We ran PET-OMAD-S (machine-learned potential) on CrWO<sub>6</sub> [Cmm2] and found that its cell volume (Z = 4) is 417.5 Å³ and its volume per atom is 13.05 Å³.
When MoHfO<sub>4</sub> [Cmmm] is calculated with r2SCAN, the unit cell volume is 144.4 Å³ and the number of formula units Z is 2.
When Ga<sub>6</sub>EuNa [P4/mmm] is calculated with r2SCAN+D3(BJ), the cell volume V is 151.3 Å³ and the number of formula units Z is 1.
When Ta<sub>2</sub>Sc<sub>4</sub>B<sub>3</sub>C [P1] is calculated with HSE06, the volume of the unit cell (Z = 1) is 158.3 Å³.
When pyrite-type MgTe<sub>2</sub> is calculated with PET-OMat-S+D3(BJ) (machine-learned potential), the unit cell volume is 340.3 Å³ and the number of atoms in the cell is 12.
When AlHfN<sub>2</sub> [P-3m1] is calculated with PBE, the volume of the conventional unit cell is 41.58 Å³ and the number of formula units Z is 1.
We ran r2SCAN on HfMnLiS<sub>4</sub> [Imma] and found that its unit cell volume (28 atoms) is 561.7 Å³.
When 4H-Ge [P6<sub>3</sub>/mmc] is calculated with rSCAN, the unit cell volume (8 atoms) is 183.8 Å³.
We ran r2SCAN on WNb [P4/nmm] and found that its conventional cell volume (Z = 2) is 67.21 Å³.
We ran PBE on MnNi [R-3m] and found that its conventional cell volume (hexagonal axes) is 64.58 Å³ and its number of atoms in the cell is 6.
When CdBe<sub>4</sub>Te<sub>5</sub> [I-4m2] is calculated with LDA, the volume of the conventional unit cell is 470.4 Å³ and the number of atoms in the cell is 20.
We ran PBE on NbPbO<sub>3</sub> [Pm-3m] and found that its cell volume is 68.15 Å³ and its number of atoms in the cell is 5.
We ran r2SCAN on AsTeF [P6<sub>3</sub>mc] and found that its unit-cell volume (Z = 2) is 133.9 Å³ and its volume per atom is 22.31 Å³.
We ran PBEsol on Al<sub>2</sub>Cr<sub>3</sub>HfC<sub>2</sub> [P3m1] and found that its unit-cell volume is 96.55 Å³, its number of formula units Z is 1 and its volume per atom is 12.07 Å³.
We ran r2SCAN on Ba3Al2Zn [P4/mmm] and found that its volume of the conventional unit cell (6 atoms) is 212.0 Å³.
When AlCu<sub>2</sub>Ba [C2/m] is calculated with MACE-MPA-0 (machine-learned potential), the conventional cell volume is 187.4 Å³ and the number of atoms in the cell is 8.
When InPb<sub>2</sub>O<sub>3</sub>F [P4/nmm] is calculated with r2SCAN, the volume of the unit cell is 225.8 Å³, the number of atoms in the cell is 14 and the volume per atom is 16.13 Å³.
We ran HSE06 on Ruddlesden-Popper SnBa<sub>2</sub>O<sub>4</sub> [I4/mmm] and found that its volume of the unit cell is 228.9 Å³, its number of formula units Z is 2 and its volume per atom is 16.35 Å³.
We ran HISS on GaB<sub>4</sub>As<sub>4</sub>Sb [Imm2] and found that its unit cell volume (Z = 2) is 317.3 Å³ and its volume per atom is 15.86 Å³.
We ran r2SCANh on BeNaP [P2<sub>1</sub>3] and found that its unit cell volume (Z = 4) is 207.6 Å³.
When hcp Al [P6<sub>3</sub>/mmc] is calculated with EAM (force field), the cell volume is 33.97 Å³, the number of atoms in the cell is 2 and the volume per atom is 16.98 Å³.
We ran r2SCAN on PbZrO3 [Pbam] and found that its unit cell volume is 575.5 Å³ and its number of formula units Z is 8.
We ran r2SCAN+U on RuCrSbO<sub>6</sub> [P4<sub>2</sub>nm] and found that its unit cell volume is 193.3 Å³ and its number of atoms in the cell is 18.
When SnMg<sub>2</sub>SiO<sub>6</sub> [R3] is calculated with PBE, the volume of the conventional unit cell (hexagonal axes) is 308.7 Å³ and the number of formula units Z is 3.
We ran PBE on HfPt<sub>2</sub>Si [P2<sub>1</sub>/m] and found that its cell volume (8 atoms) is 137.9 Å³.
We ran r2SCAN on Na2Sc24Sb6N21 [C2/m] and found that its unit cell volume is 1582 Å³ and its number of atoms in the cell is 106.
We ran PBE0 on SnVO<sub>4</sub> [Cmmm] and found that its volume of the conventional unit cell (Z = 2) is 129.7 Å³.
When YO [Fm-3m] is calculated with PBE, the unit cell volume is 112.2 Å³, the number of atoms in the cell is 8 and the volume per atom is 14.02 Å³.
We ran WC on In<sub>2</sub>Cu<sub>2</sub>AuNi [P3m1] and found that its cell volume (6 atoms) is 91.80 Å³.
When MgCd2HgS4 [Amm2] is calculated with PET-OMat-S+D3(BJ) (machine-learned potential), the unit-cell volume is 393.6 Å³ and the number of formula units Z is 2.
When Sr<sub>2</sub>H<sub>3</sub>Br [P-3m1] is calculated with PBEsol, the unit-cell volume is 103.8 Å³ and the number of atoms in the cell is 6.
When Fe<sub>2</sub>AgF<sub>7</sub> [Cmc2<sub>1</sub>] is calculated with r2SCAN+U, the cell volume V is 562.0 Å³ and the number of formula units Z is 4.